DFT results

We ran DFT (r2SCAN) on Ca2NiIr3Si4 (P-4m2) and found that its imaginary part of the dielectric constant due to interband transitions at 3 eV is 9.6 and its imaginary part of the dielectric constant due to interband transitions at 5 eV is 4.7.
When tetragonal Sc<sub>3</sub>RhGa<sub>2</sub> (P4/mmm, #123) is calculated with DFT (r2SCAN), the imaginary part of the dielectric constant due to interband transitions at 0.5 eV is 16, the imaginary part of the dielectric constant due to interband transitions at 0.75 eV is 19, the imaginary part of the dielectric constant due to interband transitions at 1 eV is 30, the imaginary part of the dielectric constant due to interband transitions at 1.25 eV is 39, the imaginary part of the dielectric constant due to interband transitions at 1.5 eV is 31 and the imaginary part of the dielectric constant due to interband transitions at 2 eV is 23.
We ran DFT (r2SCAN) on rhombohedral Au<sub>4</sub>Zn<sub>2</sub>In (R-3m, #166) and found that its imaginary part of the dielectric constant due to interband transitions at 0.5 eV is 93, its imaginary part of the dielectric constant due to interband transitions at 0.75 eV is 64, its imaginary part of the dielectric constant due to interband transitions at 1 eV is 57, its imaginary part of the dielectric constant due to interband transitions at 1.25 eV is 32, its imaginary part of the dielectric constant due to interband transitions at 1.5 eV is 26 and its imaginary part of the dielectric constant due to interband transitions at 2 eV is 11.
When rhombohedral La<sub>4</sub>MgZn<sub>2</sub>Al (R-3m, #166) is calculated with DFT (r2SCAN), the imaginary part of the dielectric constant due to interband transitions at 0.5 eV is 29, the imaginary part of the dielectric constant due to interband transitions at 0.75 eV is 23, the imaginary part of the dielectric constant due to interband transitions at 1 eV is 33, the imaginary part of the dielectric constant due to interband transitions at 1.25 eV is 34, the imaginary part of the dielectric constant due to interband transitions at 1.5 eV is 30 and the imaginary part of the dielectric constant due to interband transitions at 2 eV is 23.
We ran DFT (r2SCAN) on orthorhombic YMg<sub>4</sub>Ga<sub>2</sub> (Cmmm, #65) and found that its imaginary part of the dielectric constant due to interband transitions at 3 eV is 12 and its imaginary part of the dielectric constant due to interband transitions at 5 eV is 4.2.
We ran DFT (r2SCAN) on hexagonal HfZnGa (P-6m2, #187) and found that its imaginary part of the dielectric constant due to interband transitions at 0.5 eV is 14, its imaginary part of the dielectric constant due to interband transitions at 0.75 eV is 17, its imaginary part of the dielectric constant due to interband transitions at 1 eV is 23, its imaginary part of the dielectric constant due to interband transitions at 1.25 eV is 25, its imaginary part of the dielectric constant due to interband transitions at 1.5 eV is 24 and its imaginary part of the dielectric constant due to interband transitions at 2 eV is 19.
We ran DFT (r2SCAN) on Sc4Rh5Al (P4/mmm) and found that its imaginary part of the dielectric constant due to interband transitions at 0.5 eV is 114, its imaginary part of the dielectric constant due to interband transitions at 0.75 eV is 70, its imaginary part of the dielectric constant due to interband transitions at 1 eV is 42, its imaginary part of the dielectric constant due to interband transitions at 1.25 eV is 25, its imaginary part of the dielectric constant due to interband transitions at 1.5 eV is 19 and its imaginary part of the dielectric constant due to interband transitions at 2 eV is 12.
We ran DFT (r2SCAN) on hexagonal La<sub>5</sub>Al<sub>5</sub>Sn (P-6m2, #187) and found that its imaginary part of the dielectric constant due to interband transitions at 3 eV is 16 and its imaginary part of the dielectric constant due to interband transitions at 5 eV is 7.4.
We ran DFT (r2SCAN) on monoclinic YMg<sub>11</sub>Ni (C2/m, #12) and found that its imaginary part of the dielectric constant due to interband transitions at 0.5 eV is 104, its imaginary part of the dielectric constant due to interband transitions at 0.75 eV is 60, its imaginary part of the dielectric constant due to interband transitions at 1 eV is 38, its imaginary part of the dielectric constant due to interband transitions at 1.25 eV is 32, its imaginary part of the dielectric constant due to interband transitions at 1.5 eV is 31 and its imaginary part of the dielectric constant due to interband transitions at 2 eV is 22.
We ran DFT (r2SCAN) on orthorhombic La<sub>2</sub>Pd<sub>2</sub>Au (Cmmm, #65) and found that its imaginary part of the dielectric constant due to interband transitions at 3 eV is 12 and its imaginary part of the dielectric constant due to interband transitions at 5 eV is 8.5.
We ran DFT (r2SCAN) on tetragonal VNi<sub>6</sub>Al (P4/mmm, #123) and found that its imaginary part of the dielectric constant due to interband transitions at 3 eV is 15 and its imaginary part of the dielectric constant due to interband transitions at 5 eV is 5.8.
We ran DFT (r2SCAN) on V2RuGe (P21/m) and found that its imaginary part of the dielectric constant due to interband transitions at 0.5 eV is 58, its imaginary part of the dielectric constant due to interband transitions at 0.75 eV is 35, its imaginary part of the dielectric constant due to interband transitions at 1 eV is 37, its imaginary part of the dielectric constant due to interband transitions at 1.25 eV is 34, its imaginary part of the dielectric constant due to interband transitions at 1.5 eV is 34 and its imaginary part of the dielectric constant due to interband transitions at 2 eV is 32.
When TiSnAs (P4/nmm) is calculated with DFT (r2SCAN), the imaginary part of the dielectric constant due to interband transitions at 3 eV is 15 and the imaginary part of the dielectric constant due to interband transitions at 5 eV is 7.4.
When rhombohedral Nb<sub>2</sub>V<sub>3</sub>Si (R-3m, #166) is calculated with DFT (r2SCAN), the imaginary part of the dielectric constant due to interband transitions at 3 eV is 19 and the imaginary part of the dielectric constant due to interband transitions at 5 eV is 13.
When orthorhombic SrAgSn<sub>3</sub> (Cmcm, #63) is calculated with DFT (r2SCAN), the imaginary part of the dielectric constant due to interband transitions at 0.5 eV is 37, the imaginary part of the dielectric constant due to interband transitions at 0.75 eV is 23, the imaginary part of the dielectric constant due to interband transitions at 1 eV is 18, the imaginary part of the dielectric constant due to interband transitions at 1.25 eV is 13, the imaginary part of the dielectric constant due to interband transitions at 1.5 eV is 14 and the imaginary part of the dielectric constant due to interband transitions at 2 eV is 19.
We ran DFT (r2SCAN) on Ag12Al3Sn (P4/mmm) and found that its imaginary part of the dielectric constant due to interband transitions at 0.5 eV is 55, its imaginary part of the dielectric constant due to interband transitions at 0.75 eV is 35, its imaginary part of the dielectric constant due to interband transitions at 1 eV is 22, its imaginary part of the dielectric constant due to interband transitions at 1.25 eV is 17, its imaginary part of the dielectric constant due to interband transitions at 1.5 eV is 12 and its imaginary part of the dielectric constant due to interband transitions at 2 eV is 8.1.
We ran r²SCAN+rVV10 on rhombohedral Y<sub>2</sub>MgTe<sub>3</sub> (R-3c, #167) and found that its imaginary part of the dielectric constant due to interband transitions at 0.5 eV is 13, its imaginary part of the dielectric constant due to interband transitions at 0.75 eV is 11, its imaginary part of the dielectric constant due to interband transitions at 1 eV is 12, its imaginary part of the dielectric constant due to interband transitions at 1.25 eV is 10, its imaginary part of the dielectric constant due to interband transitions at 1.5 eV is 8.4 and its imaginary part of the dielectric constant due to interband transitions at 2 eV is 3.6.
When monoclinic La<sub>3</sub>Co<sub>2</sub>Ga<sub>3</sub> (C2/m, #12) is calculated with DFT (r2SCAN), the imaginary part of the dielectric constant due to interband transitions at 0.5 eV is 57, the imaginary part of the dielectric constant due to interband transitions at 0.75 eV is 49, the imaginary part of the dielectric constant due to interband transitions at 1 eV is 37, the imaginary part of the dielectric constant due to interband transitions at 1.25 eV is 30, the imaginary part of the dielectric constant due to interband transitions at 1.5 eV is 27 and the imaginary part of the dielectric constant due to interband transitions at 2 eV is 20.
When cubic TaH<sub>2</sub> (Fm-3m, #225) is calculated with DFT (r2SCAN), the imaginary part of the dielectric constant due to interband transitions at 3 eV is 18 and the imaginary part of the dielectric constant due to interband transitions at 5 eV is 5.2.
We ran DFT (r2SCAN) on monoclinic ScZr<sub>2</sub>Ti<sub>3</sub>N<sub>6</sub> (C2/m, #12) and found that its imaginary part of the dielectric constant due to interband transitions at 3 eV is 2.2 and its imaginary part of the dielectric constant due to interband transitions at 5 eV is 6.7.
We ran DFT (r2SCAN) on hexagonal ScAuZn<sub>4</sub> (P6/mmm, #191) and found that its imaginary part of the dielectric constant due to interband transitions at 3 eV is 13 and its imaginary part of the dielectric constant due to interband transitions at 5 eV is 7.2.
When RbTlSb (C2/m) is calculated with r²SCAN+rVV10, the imaginary part of the dielectric constant due to interband transitions at 3 eV is 14 and the imaginary part of the dielectric constant due to interband transitions at 5 eV is 4.6.
When monoclinic RhPd<sub>3</sub>B<sub>2</sub> (C2/m, #12) is calculated with DFT (r2SCAN), the imaginary part of the dielectric constant due to interband transitions at 3 eV is 12 and the imaginary part of the dielectric constant due to interband transitions at 5 eV is 7.9.
When orthorhombic Y<sub>3</sub>Ru<sub>2</sub>Zn<sub>3</sub> (Cmcm, #63) is calculated with DFT (r2SCAN), the imaginary part of the dielectric constant due to interband transitions at 0.5 eV is 57, the imaginary part of the dielectric constant due to interband transitions at 0.75 eV is 45, the imaginary part of the dielectric constant due to interband transitions at 1 eV is 37, the imaginary part of the dielectric constant due to interband transitions at 1.25 eV is 29, the imaginary part of the dielectric constant due to interband transitions at 1.5 eV is 26 and the imaginary part of the dielectric constant due to interband transitions at 2 eV is 23.